DFT results

At the DFT (r2SCAN) level, Ca2MgZn (space group Cmcm) shows a conventional cell volume of 446.9 Å³ and a number of formula units Z of 4.